{"compound": "Ag1 Au1 S4 Ta2", "space_group": "P-3m1", "method": "DFT (r2SCAN)", "plasma frequency [eV]": 1.42, "rms Fermi velocity [×10⁵ m/s]": 3.48, "resistivity times mean free path [×10⁻¹⁶ Ω m²]": 88.7, "lowest plasma frequency [eV]": 1.32, "highest plasma frequency [eV]": 1.47, "resistivity times mean free path along best axis [×10⁻¹⁶ Ω m²]": 77.0}
{"compound": "Mg2 Rh3 Sc1", "space_group": "P-3m1", "method": "DFT (r2SCAN)", "plasma frequency [eV]": 5.99, "rms Fermi velocity [×10⁵ m/s]": 7.26, "resistivity times mean free path [×10⁻¹⁶ Ω m²]": 10.2, "lowest plasma frequency [eV]": 5.84, "highest plasma frequency [eV]": 6.07, "resistivity times mean free path along best axis [×10⁻¹⁶ Ω m²]": 10.0}
{"compound": "Pd9 Sc1 V2", "space_group": "P4/mmm", "method": "DFT (r2SCAN)", "plasma frequency [eV]": 3.28, "rms Fermi velocity [×10⁵ m/s]": 3.71, "resistivity times mean free path [×10⁻¹⁶ Ω m²]": 18.4, "lowest plasma frequency [eV]": 1.70, "highest plasma frequency [eV]": 3.83, "resistivity times mean free path along best axis [×10⁻¹⁶ Ω m²]": 13.6}
{"compound": "Ba2Sr2Zn3", "space_group": "R-3m", "method": "DFT (r2SCAN)", "plasma frequency [eV]": 2.65, "rms Fermi velocity [×10⁵ m/s]": 3.24, "resistivity times mean free path [×10⁻¹⁶ Ω m²]": 24.3, "lowest plasma frequency [eV]": 2.57, "highest plasma frequency [eV]": 2.81, "resistivity times mean free path along best axis [×10⁻¹⁶ Ω m²]": 22.9}
{"compound": "Ag2 Cu1 Sn1", "space_group": "F-43m", "method": "DFT (r2SCAN)", "plasma frequency [eV]": 7.06, "rms Fermi velocity [×10⁵ m/s]": 12.2, "resistivity times mean free path [×10⁻¹⁶ Ω m²]": 12.2}
{"compound": "Mg3ZnIn", "space_group": "C2/m", "method": "DFT (r2SCAN)", "plasma frequency [eV]": 7.18, "rms Fermi velocity [×10⁵ m/s]": 11.1, "resistivity times mean free path [×10⁻¹⁶ Ω m²]": 11.1, "lowest plasma frequency [eV]": 6.81, "highest plasma frequency [eV]": 7.66, "resistivity times mean free path along best axis [×10⁻¹⁶ Ω m²]": 9.85}
{"compound": "Na2Cu2MnTe4", "space_group": "C2/m", "method": "DFT (r2SCAN)", "plasma frequency [eV]": 2.33, "rms Fermi velocity [×10⁵ m/s]": 3.41, "resistivity times mean free path [×10⁻¹⁶ Ω m²]": 34.3, "lowest plasma frequency [eV]": 1.57, "highest plasma frequency [eV]": 3.04, "resistivity times mean free path along best axis [×10⁻¹⁶ Ω m²]": 23.0}
{"compound": "Sc1 Y3", "space_group": "P63/mmc", "method": "DFT (r2SCAN)", "plasma frequency [eV]": 2.61, "rms Fermi velocity [×10⁵ m/s]": 3.08, "resistivity times mean free path [×10⁻¹⁶ Ω m²]": 23.7, "lowest plasma frequency [eV]": 2.13, "highest plasma frequency [eV]": 3.37, "resistivity times mean free path along best axis [×10⁻¹⁶ Ω m²]": 15.3}
{"compound": "As2 Fe1 Ni1 Sr1", "space_group": "I-4m2", "method": "DFT (r2SCAN)", "plasma frequency [eV]": 2.30, "rms Fermi velocity [×10⁵ m/s]": 2.88, "resistivity times mean free path [×10⁻¹⁶ Ω m²]": 27.8, "lowest plasma frequency [eV]": 1.45, "highest plasma frequency [eV]": 2.62, "resistivity times mean free path along best axis [×10⁻¹⁶ Ω m²]": 21.5}
{"compound": "Y2Rh2Al3", "space_group": "C2/m", "method": "DFT (r2SCAN)", "plasma frequency [eV]": 3.94, "rms Fermi velocity [×10⁵ m/s]": 5.00, "resistivity times mean free path [×10⁻¹⁶ Ω m²]": 17.2, "lowest plasma frequency [eV]": 3.23, "highest plasma frequency [eV]": 4.82, "resistivity times mean free path along best axis [×10⁻¹⁶ Ω m²]": 12.8}
{"compound": "Ca2 Ir3 Rh1 Sb4", "space_group": "P-4m2", "method": "DFT (r2SCAN)", "plasma frequency [eV]": 3.67, "rms Fermi velocity [×10⁵ m/s]": 5.20, "resistivity times mean free path [×10⁻¹⁶ Ω m²]": 19.8, "lowest plasma frequency [eV]": 1.64, "highest plasma frequency [eV]": 4.35, "resistivity times mean free path along best axis [×10⁻¹⁶ Ω m²]": 14.1}
{"compound": "Ir1 La1 Si2", "space_group": "Cmcm", "method": "DFT (r2SCAN)", "plasma frequency [eV]": 4.52, "rms Fermi velocity [×10⁵ m/s]": 5.72, "resistivity times mean free path [×10⁻¹⁶ Ω m²]": 14.8, "lowest plasma frequency [eV]": 2.27, "highest plasma frequency [eV]": 5.64, "resistivity times mean free path along best axis [×10⁻¹⁶ Ω m²]": 9.84}
{"compound": "Cu2 Pd1 Sr2", "space_group": "C2/m", "method": "DFT (r2SCAN)", "plasma frequency [eV]": 3.33, "rms Fermi velocity [×10⁵ m/s]": 5.06, "resistivity times mean free path [×10⁻¹⁶ Ω m²]": 24.2, "lowest plasma frequency [eV]": 2.93, "highest plasma frequency [eV]": 3.84, "resistivity times mean free path along best axis [×10⁻¹⁶ Ω m²]": 18.0}
{"compound": "As1 Ga2 Ta5", "space_group": "Fmmm", "method": "DFT (r2SCAN)", "plasma frequency [eV]": 2.89, "rms Fermi velocity [×10⁵ m/s]": 3.01, "resistivity times mean free path [×10⁻¹⁶ Ω m²]": 19.7, "lowest plasma frequency [eV]": 2.22, "highest plasma frequency [eV]": 3.32, "resistivity times mean free path along best axis [×10⁻¹⁶ Ω m²]": 15.8}
{"compound": "Ta4 W3", "space_group": "Cm", "method": "DFT (r2SCAN)", "plasma frequency [eV]": 6.10, "rms Fermi velocity [×10⁵ m/s]": 5.70, "resistivity times mean free path [×10⁻¹⁶ Ω m²]": 8.19, "lowest plasma frequency [eV]": 5.04, "highest plasma frequency [eV]": 7.12, "resistivity times mean free path along best axis [×10⁻¹⁶ Ω m²]": 5.83}
{"compound": "Ag2 B1 Ba1 Se4", "space_group": "I-42m", "method": "DFT (r2SCAN)", "plasma frequency [eV]": 2.28, "rms Fermi velocity [×10⁵ m/s]": 3.06, "resistivity times mean free path [×10⁻¹⁶ Ω m²]": 32.3, "lowest plasma frequency [eV]": 2.24, "highest plasma frequency [eV]": 2.30, "resistivity times mean free path along best axis [×10⁻¹⁶ Ω m²]": 31.7}
{"compound": "As4 Pd3 Sr2 Ti1", "space_group": "P-4m2", "method": "DFT (r2SCAN)", "plasma frequency [eV]": 3.14, "rms Fermi velocity [×10⁵ m/s]": 4.82, "resistivity times mean free path [×10⁻¹⁶ Ω m²]": 31.3, "lowest plasma frequency [eV]": 0.29, "highest plasma frequency [eV]": 3.84, "resistivity times mean free path along best axis [×10⁻¹⁶ Ω m²]": 21.0}
{"compound": "Ti3CuIn", "space_group": "C2/m", "method": "DFT (r2SCAN)", "plasma frequency [eV]": 1.49, "rms Fermi velocity [×10⁵ m/s]": 1.79, "resistivity times mean free path [×10⁻¹⁶ Ω m²]": 43.1, "lowest plasma frequency [eV]": 1.37, "highest plasma frequency [eV]": 1.68, "resistivity times mean free path along best axis [×10⁻¹⁶ Ω m²]": 35.7}